Calculated properties

With r2SCAN, we obtain for CdGa5Te6 [Cm, No. 8] a magnetization M of 0.00 μB per atom.
With HSEsol, we obtain for zincblende tin carbide [F-43m, No. 216] a calculated smallest direct gap of 1.633 eV.